With r2SCAN+rVV10, we obtain for glassy SiLaAlOxNy (Si:La:Al = 82:12:6, O:N = 52:48) (remark: a learned potential made the glass) a harmonic phonon specific heat at 500 K of 0.780 J g⁻¹ K⁻¹ and a harmonic phonon specific heat at 600 K of 0.831 J g⁻¹ K⁻¹.

With r2SCAN, we obtain for trigonal SnSi₅ [P3m1] a lattice parameter a of 3.956 angstrom, a unit-cell parameter c of 19.73 angstrom, a mass density of 3.219 g/cm³ and an average distance from each atom to its closest neighbor of 2.407 angstrom.

Calculations on trigonal SnCd₂SSe₂ [P3̄m1] with AM05 yield a cell volume per atom of 23 A^3/atom.

With PBEsol, we obtain for Heusler Co₂FeGe a lowest zone-centre optic mode frequency (negative when imaginary) of 210.3 cm-1.

With PET-OMat-S+D3(BJ) (machine-learned potential), we obtain for tetragonal YSc₅N₆ [P4/mmm] a cell volume per atom of 12 A^3/atom.

With r2SCAN, we obtain for double perovskite strontium aluminum tantalate [Fm3̄m] a mean Sr Bader volume of 15.3 Å3, a mean Al Bader volume of 3.2 Å3, a mean Ta Bader volume of 8.7 Å3 and a mean O Bader volume of 12.6 Å3.

With r2SCAN+U, we obtain for monoclinic Cu₃Zn₃As₄O₁₆ [P2₁/c] an E above hull of 25 meV atom⁻¹ and a mass density of 5.01 g/cm³.

Calculations on orthorhombic N₂H₆AsF₅ [Ama2] with r2SCAN+rVV10 yield an electron effective mass along b of 0.85 m_0, a me*[001] of 1.5 m_0 and an electron effective mass along a of 6.7 m_0.

With r2SCAN, we obtain for rhombohedral ordered Ba₀.₂₅Sr₀.₇₅Pt₂ [R3m] a plasma energy ħω_p of 3.89 eV, an rms electron group velocity at EF of 4.52 ×10⁵ m/s, a ρ0 × λ of 15.9 ×10⁻¹⁶ Ω m², a lowest plasma frequency ωp of 3.82 eV, a Drude plasma energy (maximum over directions) of 4.02 eV and a resistivity–mean free path product along the best axis of 14.5 ×10⁻¹⁶ Ω m².

With r2SCAN+rVV10 shifted to the HSE06 gap, we obtain for trigonal CeAgLiBr₆ [P3̄1c] a n(E ⊥ c) at 589 nm of 2.68 and a refractive index nc at 589 nm of 2.76.

Calculations on trigonal V₂SnTl₃F₉ [P3̄m1] with r2SCAN+U yield a magnetic moment per atom of 0.0 μB per atom.

Calculations on monoclinic AuCuSe₂S₂ [P2₁/m] with r2SCAN shifted to the HSE06 gap yield a computed absorption edge offset above Eg of 0.55 eV, a photon energy hν at the 10 per micron onset of direct absorption of 1.70 eV, an absorption coefficient at 589 nm from direct transitions of 55 per μm and a limiting efficiency of a 0.5-micrometre-thick solar cell based on the direct absorption spectrum of 13.1 %.

With r2SCAN, we obtain for Hf3Ni7As4 [C2/m] an ε2^inter(0.5 eV) of 52, an ε2^inter(0.75 eV) of 35, an ε2^inter(1 eV) of 27, an ε2^inter(1.25 eV) of 26, an ε2^inter(1.5 eV) of 24 and an ε2^inter(2 eV) of 20.

With r2SCAN, we obtain for neutral V_In in tetragonal InRh₂Mg [P4/mmm] (32-atom cell) a DOS near EF (about ±0.4 eV) of 0.482 states/eV per atom.

Calculations on Au2InSn [Cm] with r2SCAN yield a mass density of 11.27 g/cm³, an average distance from each atom to its closest neighbor of 2.816 angstrom, a lattice parameter a of 13.62 angstrom, a cell parameter along the b axis of 8.055 angstrom, a unit-cell parameter c of 7.955 angstrom and a β (conventional cell) of 122.0 degrees.

Calculations on tetragonal Ni₃Pd₂PtMn₄ [P4mm] with r2SCAN yield a lowest zone-centre optic mode frequency (negative when imaginary) of 61.06 cm-1.